Computed values

- TaRuNa<sub>2</sub>O<sub>6</sub> in #14: r2SCAN total magnetic moment 0.00 μB per formula unit
- NaWF6 in Immm: r2SCAN+U (remark: the magnetic order is undecided) magnetic moment per formula unit 1.00 μB
- FeCu<sub>6</sub>O<sub>8</sub> in #225: r2SCAN net magnetic moment 3.97 μB per formula unit
- EuSn22WO48 in Cmm2: r2SCAN (remark: the magnetic order is undecided) magnetic moment per formula unit 0.00 μB
- In<sub>7</sub>ScO<sub>12</sub> in #146: r2SCAN net moment 0.00 μB/formula unit
- CdAg<sub>2</sub>SiSe<sub>3</sub>S in #7: r2SCAN+rVV10 net magnetic moment 0.00 μB per formula unit
- AlVFe<sub>2</sub> in #123: r2SCAN (remark: the magnetic order is undecided) net magnetic moment 0.00 μB per formula unit
- Ta<sub>4</sub>B<sub>3</sub> in #47: r2SCAN magnetic moment 0.00 μB per formula unit
- SnCrSrBaO<sub>6</sub> in #216: HSE03 total spin moment per formula unit 2.0 μB
- Ni<sub>5</sub>SrAs<sub>3</sub> in #63: r2SCAN total spin moment 0.00 μB per formula unit
- Ga<sub>3</sub>LaO<sub>6</sub> in #15: r2SCAN total magnetic moment 0.00 μB/formula unit
- AlGa<sub>2</sub>InO<sub>6</sub> in #12: r2SCAN+rVV10 total spin moment 0.00 μB/formula unit